DFT results

compound & space group & theory & largest effective transverse piezoelectric coefficient of a clamped film [C m⁻²] & (e$_{31}$,f²/ε)_max [GPa] \\
\hline
Ag3Ga2AlSe6 & I-4 & r2SCAN meta-GGA & 0.30 & 1.0 \\